formula & symmetry & method & remark & result \\
\hline
Ca$_{3}$SiO & Imma, no. 74 & PET-MAD-S 1.6 (machine-learned potential) & - & cell volume 413.9 Å³; number of atoms in the cell 20 \\
C2H8ClN5O & P-1 & rVV10 & - & cell volume 322.6 Å³; number of atoms in the cell 34; volume per atom 9.489 Å³ \\
PtAg & P$\bar{6}$m2, no. 187 & PET-OMat-S (machine-learned potential) & - & cell volume (2 atoms) 32.87 Å³; volume per atom 16.43 Å³ \\
IrAl$_{4}$ & R$\bar{3}$m, no. 166 & optPBE-vdW & - & cell volume (hexagonal axes) 238.6 Å³; number of atoms in the cell 15 \\
BiCuSn$_{3}$Se$_{5}$ & P3m1, no. 156 & r2SCAN meta-GGA & - & cell volume 262.5 Å³; number of atoms in the cell 10 \\
Rb4HI2Cl & P2/m & r²SCAN+rVV10 & - & cell volume 317.8 Å³; number of atoms in the cell 8 \\
α-cobalt iodide & P$\bar{3}$m1, no. 164 & rVV10 & not the ground state & cell volume (Z = 1) 91.91 Å³ \\
AgCu$_{7}$ & P4/mmm, no. 123 & HSE12 & - & cell volume (Z = 1) 102.3 Å³ \\
MnZr3N5 & C2/m & r2SCAN meta-GGA & - & cell volume 479.2 Å³; number of formula units Z 4 \\
AuZn5 & P-62m & r2SCAN meta-GGA & - & cell volume (Z = 1) 87.02 Å³ \\
Mg$_{7}$GaV$_{8}$O$_{16}$ & P$\bar{1}$, no. 2 & HSE06 hybrid DFT & - & cell volume (32 atoms) 312.0 Å³; volume per atom 9.750 Å³ \\
ThScIn2Sn4 & P4/mmm & r²SCAN+rVV10 & - & cell volume 198.3 Å³; number of atoms in the cell 8; volume per atom 24.79 Å³ \\
wurtzite mercury selenide & P6$_{3}$mc, no. 186 & DFT-LDA & - & cell volume (Z = 2) 115.5 Å³ \\
AuHf$_{7}$O$_{16}$ & P1, no. 1 & r2SCAN meta-GGA & - & cell volume (24 atoms) 268.3 Å³ \\
InScO$_{3}$ & R$\bar{3}$c, no. 167 & DFT (PBEsol) & - & cell volume (hexagonal axes, 30 atoms) 366.2 Å³ \\
HfPtSe$_{4}$ & P2/m, no. 10 & PET-OMat-S+D3(BJ) (machine-learned potential) & - & cell volume (Z = 1) 135.7 Å³; volume per atom 22.62 Å³ \\
ScBN$_{2}$ & P3m1, no. 156 & DFT (PBEsol) & - & cell volume (16 atoms) 155.6 Å³; volume per atom 9.726 Å³ \\
MoBr$_{3}$ (molybdenum tribromide) & C2/m, no. 12 & rVV10 & - & cell volume (16 atoms) 434.4 Å³ \\
SrPdO$_{3}$ & P6$_{3}$22, no. 182 & SG4 & - & cell volume 150.5 Å³; number of formula units Z 2 \\
ScTcN$_{2}$ & Pnma, no. 62 & r2SCAN meta-GGA & - & cell volume (Z = 4) 166.6 Å³; volume per atom 10.41 Å³ \\
NaInTe$_{2}$ & I4/mcm, no. 140 & r2SCAN meta-GGA & - & cell volume 509.6 Å³; number of formula units Z 4 \\
Nb6FeBi2 & P-62m & PET-OMat-S (machine-learned potential) & - & cell volume 176.8 Å³; number of atoms in the cell 9 \\
Zr$_{2}$TiCu & P4/mmm, no. 123 & HISS & - & cell volume 75.72 Å³; number of formula units Z 1 \\
HfTi$_{2}$S$_{6}$ & R$\bar{3}$, no. 148 & HSE06+D3 & - & cell volume (hexagonal axes, Z = 3) 551.8 Å³; volume per atom 20.44 Å³ \\
MgCN2 & Pnnm & r2SCAN meta-GGA & - & cell volume 83.68 Å³; number of atoms in the cell 8 \\
MgS (magnesium sulfide) & P4/nmm, no. 129 & HSE06+D3 & - & cell volume 81.54 Å³; number of formula units Z 2 \\
InScAl$_{2}$O$_{6}$ & P2$_{1}$/c, no. 14 & r2SCAN meta-GGA & - & cell volume 217.9 Å³; number of atoms in the cell 20 \\
BaLi2Se2 & I4/mmm & PET-OMat-S (machine-learned potential) & - & cell volume (10 atoms) 234.6 Å³ \\
HgCdSSe & R3m, no. 160 & DFT (PBEsol) & - & cell volume (hexagonal axes) 320.4 Å³; number of atoms in the cell 12 \\
Zr$_{3}$CoBi & P2$_{1}$/m, no. 11 & r2SCAN meta-GGA & - & cell volume 212.4 Å³; number of atoms in the cell 10 \\
MnRhGe & Pnma & r²SCAN+rVV10 & - & cell volume 176.2 Å³; number of atoms in the cell 12; volume per atom 14.68 Å³ \\
Li$_{6}$Sr$_{2}$HgO$_{6}$ & R$\bar{3}$, no. 148 & DFT (PBEsol) & - & cell volume (hexagonal axes, Z = 3) 512.1 Å³; volume per atom 11.38 Å³ \\